First-principles data

HfZr2Ir6Pt3 (space group C2/m)
functional: SevenNet-0 (machine-learned potential)
incompressibility: 258 GPa

TiTa3Mn2 (space group P4/mmm)
functional: r²SCAN
incompressibility: 209 GPa

TiRhSi (space group Pnma)
functional: r²SCAN
incompressibility: 202 GPa

IrCu2Al4 (space group Cmmm)
functional: r²SCAN
incompressibility: 150 GPa

Ca2AuIn3 (space group Pmm2)
functional: r²SCAN
incompressibility: 49 GPa

SrLaAg2Bi2 (space group P-3m1)
functional: GGA-PBEsol
incompressibility: 48 GPa

Cs3NpO4(OH)2·3H2O (space group C2/c)
functional: r²SCAN
incompressibility: 26 GPa

PbIrO4 (space group P1)
functional: r²SCAN
incompressibility: 95 GPa